Computed values

ThMn12-type titanium dodecaberyllide by rVV10 => heat of formation -0.14 eV/atom
C₁₂H₁₄MnN₄O₁₄ (P1̄) by r2SCAN+U+rVV10 => heat of formation -0.56 eV/atom
Ti₄Nb₂C₃P₃ (C2/c) by r2SCAN => heat of formation -1.09 eV/atom
Hf2GeN4 (P21/m) by r2SCAN => heat of formation -1.31 eV/atom
Sn₆P₂Se₃S (C2/m) by r2SCAN+rVV10 => heat of formation -0.27 eV/atom
Sr3Ru2O7 (Ccce) by r2SCAN => heat of formation -2.23 eV/atom
LaPtSb (F4̄3m) by r2SCAN+rVV10 => heat of formation -1.27 eV/atom
Zn₃Po₂Se (Cc) by r2SCAN+rVV10 => heat of formation -0.43 eV/atom
LaTaNbRu₃ (I4/mmm) by PET-OMat-S (machine-learned potential) => heat of formation -0.25 eV/atom
Ag₄InGa (Amm2), 1/1 superlattice by r2SCAN+SOC (remark: doubtful: it includes the strain energy of another functional's geometry) => heat of formation -0.01 eV/atom
Ti₆Si₂As (P6̄2m) by r2SCAN => heat of formation -0.81 eV/atom
Ca₂ZrPd₉ (P4/mmm) by r2SCAN => heat of formation -0.65 eV/atom